Simulation summary

r²SCAN+U predicts that triclinic KPu$_{2}$Br$_{8}$ (space group P-1) has an average atomic basin volume of potassium from Bader analysis of 23.5 Å^3, an average atomic basin volume of plutonium from Bader analysis of 20.2 Å^3 and an average atomic basin volume of bromine from Bader analysis of 39.2 Å^3.